DFT results

formula & symmetry & case & functional & remark & result \\
\hline
C$_{11}$H$_{13}$BrN$_{2}$O & #4 & - & r2SCAN+rVV10 & - & electron effective mass m* 7.10 mₑ \\
vanadium(II) oxide & #166 & - & rev-vdW-DF2 & without LO-TO splitting & highest Γ-point phonon frequency 420 1/cm \\
cubic zinc monoselenide & - & Al$_\text{Zn}$–Cl$_\text{Se}$ & DFT-r2SCAN & - & lowest obtained energy ΔE$_{min}$ at 4.7 Å defect spacing and charge +2, measured from the closest-pair configuration -0.17 eV \\
gallium monophosphide & #136 & - & DFT-r2SCAN & - & Fröhlich polaron constant α of conduction electrons 0.177; electron-polaron binding energy E$_{b}$ 8.5 meV; electron polaron effective mass 0.28 mₑ; Fröhlich coupling constant α for holes 0.263; E$_{b}$ (hole polaron) 13 meV; m* (hole polaron) 0.68 mₑ \\
Y$_{2}$PdPt & #31 & - & DFT-r2SCAN & - & bare conduction-electron plasma energy E$_{p}$ 3.67 eV; unscreened plasma energy (minimum over polarisation directions) 3.04 eV; lowest volume plasmon energy E$_{p}$ 11.60 eV; −ε$_{1}$/ε$_{2}$ at 633 nm 0.02; opaque-surface solar absorptance α$_{sol}$ 44 %; T$_{lum}$ (film thickness 10 nm) 33 % \\
Mn2Pt3Cu & Pmmm & - & DFT-r2SCAN & - & (ρλ)_max (worst transport axis) 19.8 ×10⁻¹⁶ Ω m² \\
RhPt & #166 & - & DFT-r2SCAN & - & 4d-projected electron count per Rh site in the occupied bands 8.1; normalized first moment of the occupied Rh 4d projected density of states about E$_{F}$ -3.06 eV; 5d-projected electron count per Pt site in the occupied bands 8.9; normalized first moment of the occupied Pt 5d projected density of states about E$_{F}$ -3.66 eV \\
C$_{11}$H$_{11}$FN$_{2}$OS & #2 & - & r2SCAN+rVV10 & - & E above hull 218 meV atom⁻¹; E$_{coh}$ per atom 4.90 eV atom⁻¹; density 1.50 g/cm^3 \\